DFT results

Crystal & Space group & Method & Remark & Result \\
\hline
InMoOF2 & P4/mmm & r2SCAN+U & - & energy above hull 251 meV/atom; density 5.90 g/cm³ \\
Tl2DyBiS4 & P2/m & r2SCAN+rVV10 & 4f levels left out & energy above hull 0.0 meV/atom; density 7.19 g/cm³; formation energy with spin-orbit coupling -1.051 eV/atom \\
half-Heusler TiCoAs & F-43m & DFT (r2SCAN) & - & energy above hull 0.0 meV/atom; cohesive energy 4.95 eV/atom; density 7.00 g/cm³ \\
monoclinic Cu$_{2}$CdSiTeSe$_{3}$ & #8 & DFT (r2SCAN) & - & energy above hull 21 meV/atom; cohesive energy 3.32 eV/atom; density 5.53 g/cm³; formation energy with spin-orbit coupling -0.397 eV/atom \\
orthorhombic BaLaAuTe$_{3}$ & #63 & r2SCAN+rVV10 & - & energy above hull 0.0 meV/atom; cohesive energy 4.49 eV/atom; density 7.06 g/cm³; formation energy with spin-orbit coupling -1.519 eV/atom \\
monoclinic La$_{2}$LuRhO$_{6}$ & #14 & DFT (r2SCAN) & - & energy above hull 12 meV/atom; cohesive energy 6.54 eV/atom; density 8.03 g/cm³ \\
RbSrMoF6 & Imma & r2SCAN+U & - & energy above hull 45 meV/atom; density 3.95 g/cm³ \\
tetragonal Ag$_{2}$AlBS$_{4}$ & #82 & DFT (r2SCAN) & - & energy above hull 28 meV/atom; cohesive energy 4.03 eV/atom; density 4.25 g/cm³ \\
DyFe2PaO8 & I-4m2 & r2SCAN+U & 4f levels left out & energy above hull 195 meV/atom; density 6.56 g/cm³; net moment without 4f moments 0.00 μB per formula unit \\
Cs2GeW3O12 & C2 & DFT (r2SCAN) & - & energy above hull 0.0 meV/atom; cohesive energy 5.83 eV/atom; density 6.78 g/cm³; formation energy with spin-orbit coupling -2.303 eV/atom \\
triclinic YAg$_{7}$F$_{12}$ & #2 & DFT (r2SCAN) & - & energy above hull 72 meV/atom; cohesive energy 3.55 eV/atom; density 5.78 g/cm³ \\
monoclinic K$_{3}$Pm$_{2}$SmTe$_{6}$ & #12 & r2SCAN+rVV10 & 4f levels left out & energy above hull 0.0 meV/atom; density 5.04 g/cm³; formation energy with spin-orbit coupling -1.660 eV/atom \\